Within r2SCAN+U, strontium manganate(VI) in P21/c is found to have a hole effective mass along [100] of 1.7 m_0, a hole effective mass perpendicular to the ab plane of 6.1 m_0 and a m*h,b of 12 m_0.
KSn3As3 in Pnma was studied in r2SCAN+rVV10, where its c-axis hole effective mass equals 0.27 m_0, its m*h,b equals 0.52 m_0 and its hole effective mass along [100] equals 1.1 m_0.
Ca4Bi2O in I4/mmm was studied in r2SCAN+rVV10, where its hole effective mass in the ab plane equals 0.31 m_0 and its c-axis hole effective mass equals 0.61 m_0.
Within DFT (r2SCAN), LaCuO3 in P21/c is found to have a valence-band hole effective mass at an angle of 2° to c of 2.4 m_0, a m*h,b of 3.0 m_0 and an effective mass of holes at 2° to the bc-plane normal of 16 m_0.
C26H24N2O4 in P-1 was studied in r2SCAN+rVV10, where its hole mass along an axis tilted 2° from [1−11] equals 2.2 m_0, its hole mass along an axis tilted 8° from [110] equals 7.3 m_0 and its hole mass along an axis tilted 23° from [1−1−1] equals 13 m_0.
RbPu2Cl7 in Cmmm was studied in r2SCAN+rVV10, where its m*h,b equals 39 m_0.
Within r2SCAN+rVV10, Cs2CeBr4Cl2 in C2/m is found to have a m*h,b of 1.3 m_0, a valence-band hole effective mass at an angle of 5° to c of 4.7 m_0 and an effective mass of holes at 5° to the bc-plane normal of 24 m_0.
Within DFT (r2SCAN), Ba2PdIrO6 in C2/m is found to have a m*h,b of 5.3 m_0, a hole mass along an axis tilted 24° from [10−1] of 5.8 m_0 and a hole mass along an axis tilted 10° from [101] of 15 m_0.